We ran DFT-r2SCAN on orthorhombic BeLi3RbO3 (#39) and found that its net moment is 0.00 μB/formula unit.

When Mg2In (P-62m) is calculated with DFT-r2SCAN, the magnetic moment is 0.00 μB per formula unit.

When monoclinic MgLi2B4C4 (#12) is calculated with r2SCAN+rVV10, the total spin moment per formula unit is 0.00 μB.

When scheelite-type VGdO4 is calculated with DFT-r2SCAN, the magnetic moment per formula unit is 0.00 μB.

When trigonal Au3Ba2K (#164) is calculated with DFT-r2SCAN, the total magnetic moment per formula unit is 0.00 μB.

We ran DFT (LDA) on tetragonal GaNi4Pt4 (#139) and found that its total magnetic moment is 0.00 μB/formula unit.

When tetragonal Ti2La3N5I2 (#139) is calculated with DFT-r2SCAN, the magnetic moment per formula unit is 0.00 μB.

We ran vdW-DF-cx on tetragonal VCuRbN2 (#115) (remark: another spin order may be lower) and found that its magnetic moment per formula unit is 0.91 μB.

We ran r2SCAN+D4 on monoclinic GaTe and found that its net magnetic moment per f.u. is 0.00 μ_B.

We ran DFT-r2SCAN on Cu3AuZn4 (Im-3m) and found that its net moment per formula unit is 0.00 μB.

We ran DFT-r2SCAN on c-Zr3N4 and found that its net magnetic moment per f.u. is 0.00 μ_B.

When cubic Ga4Mn (#229) is calculated with rMS-RPBEl, the magnetic moment is 0.00 μB/formula unit.

When orthorhombic TlNa4Se (#63) is calculated with DFT-PBE, the magnetic moment is 0.00 μB per formula unit.

When hexagonal Al2Ir3La (#191) is calculated with DFT-r2SCAN, the total magnetic moment is 0.00 μB/formula unit.

When CrTe2 (Pa-3) is calculated with r2SCAN+rVV10 (remark: other calculations of this phase find no net moment), the magnetic moment per formula unit is 2.86 μB.

We ran DFT-r2SCAN on orthorhombic Co5MgSc12 (#71) (remark: the magnetic order is undecided) and found that its total spin moment is 0.00 μB/formula unit.